According to r2SCAN, CuNb2AsS2 (R3m, rhombohedral) has a magnetic moment of 0.00 μB/formula unit.

According to r²SCAN+rVV10, LaPd3B (Pm-3m, cubic) has a total magnetic moment per formula unit of 0.00 μB.

At the r2SCAN level, Ag4FeSbO6 (C2/c, monoclinic) shows a total magnetic moment of 0.00 μB/formula unit.

At the HSE06 level, keutschite (AgCu2AsS4) shows a net moment per formula unit of 0.00 μB.

At the r2SCAN level, MnGa3As4 (I-42m) shows a total magnetic moment per formula unit of 4.0 μB.

At the r2SCAN level, neptunium dodecaboride (NpB12) (Fm-3m, cubic) shows a net magnetic moment of 3.75 μB/formula unit.

According to r2SCAN, CaFeO2Cl (C2/m, monoclinic) (remark: other calculations of this phase find no net moment) has a magnetic moment of 5.00 μB/formula unit.

At the PBEsol level, Ti12Ga5C6Te (P-6m2, hexagonal) shows a magnetic moment of 0.00 μB/formula unit.

According to LDA, Heusler MnNi2Ge has a net moment per formula unit of 3.92 μB.

According to r²SCAN+D4, WOBr2Cl2 (C2/m, monoclinic) has a magnetic moment of 0.00 μB per formula unit.

According to r2SCAN, NdCd12 (I4/mmm, tetragonal) (remark: 4f moments left out) has a magnetic moment per formula unit of 0.00 μB.

According to r2SCAN, YHfRu2 (Fm-3m, cubic) has a net moment per formula unit of 0.00 μB.

At the HSE06 level, GdNiO3 (Pnma) shows a magnetic moment of 8.0 μB per formula unit.

At the r²SCAN+rVV10 level, TlCdPuTe3 (Cmcm) shows a magnetic moment of 5.00 μB per formula unit.

According to r2SCAN, MgAl2Ti5N9H2 (R3m, rhombohedral) has a total magnetic moment of 0.43 μB per formula unit.

At the HSE06 level, Zn4BeS5 (I-4m2, tetragonal) shows a total magnetic moment of 0.00 μB per formula unit.

According to r2SCAN, Li2MgCdTe2Br2 (Pmc21, orthorhombic) has a total magnetic moment of 0.00 μB per formula unit.

According to PBE+rVV10L, vanadous chloride (VCl2) (C2/m, monoclinic) has a total spin moment of 0.00 μB/formula unit.

According to r2SCAN, B2P2O7F2 (P-3, trigonal) has a total magnetic moment of 0.00 μB per formula unit.

According to r2SCAN, Pt3Ge5 (C2/m, monoclinic) has a net moment m per formula unit of 0.00 Bohr magnetons.

According to r²SCAN+rVV10, CaUBr6 (C2/c, monoclinic) has a total spin moment of 2.0 μB per formula unit.

According to rev-vdW-DF2, AlGeSe3 (P-31m, trigonal) has a total spin moment per formula unit of 0.00 μB.

According to r²SCAN+U, SrCu2O4 (Fmmm) has a net moment m per formula unit of 0.00 Bohr magnetons.

At the r²SCAN+U+rVV10 level, Fe2PtCl8 (C2/m, monoclinic) shows a magnetic moment per formula unit of 0.00 μB.